First-principles data

Al₄CuCoY₂ [Amm2]
functional: DFT (r2SCAN)
electrons per atom (filled shells, Al 3p): 2.3
band centre from the Fermi level (filled shells, Al 3p): -2.81 eV